Formula; Symmetry; Functional; Remark; Magnetic moment per formula unit [μB]
La2Rh3CuGe4; P-4m2; r2SCAN; -; 0.00
PbCu12Zn6Ge5S24; P1; r²SCANh; -; 0.00
vanadium disulfide (VS2); R3m; r²SCAN+D3(BJ)-ATM; other calculations of this phase find no net moment; 0.98
orthorhombic SrCuO2; -; r2SCAN; -; 0.00
NdIrAuSi3; P-6m2; PBEsol; another spin order may be lower; 3.37
Co2NiAl; P4/mmm; rev-vdW-DF2; other calculations of this phase find no net moment; 2.73
La2TiPd3As4; P-4m2; r2SCAN; -; 1.24
ScAlN2; R-3m; r²SCAN+rVV10; -; 0.00
Mg2CoRh9; P4/mmm; r2SCAN; -; 0.00
Ni5Ge; C2/m; AM05; -; 0.64
BaAgCuGeSe4; I-4; r²SCAN+rVV10; -; 0.00
calcium thiocyanate (Ca(SCN)2); Immm; r2SCAN; -; 0.00